Task: estimate the r2SCAN+SOC result for RbMgAsCl6 (P312).
Answer: cell volume V 269.8 Å³ and number of formula units Z 1

Task: estimate the DFT (r2SCAN) result for tetragonal sodium zinc antimonide (P4/nmm).
Answer: volume of the conventional unit cell 145.5 Å³ and number of atoms in the cell 6

Q: What does optB88-vdW give for tetragonal MgScTi (P4/nmm)?
A: The volume of the unit cell is 124.4 Å³ and the number of formula units Z is 2.

Task: estimate the DFT (r2SCAN) result for monoclinic Lu$_8$Y$_7$MoO$_{18}$(O$_2$)$_7$ (Cm).
Answer: conventional cell volume (Z = 2) 1195 Å³

Q: What does DFT-PBE give for B2 LaMg (remark: doubtful)?
A: The unit cell volume (2 atoms) is 62.35 Å³.

Q: What does DFT (r2SCAN) give for orthorhombic MnRhSi (Pnma)?
A: The unit cell volume is 166.8 Å³ and the number of formula units Z is 4.

Q: What does PET-OMat-S (machine-learned potential) give for trigonal C$_4$GeSi$_7$ (P3m1)?
A: The unit cell volume is 171.5 Å³ and the number of formula units Z is 1.

Q: What does DFT-PBEsol give for dhcp cobalt?
A: The cell volume is 41.97 Å³ and the number of atoms in the cell is 4.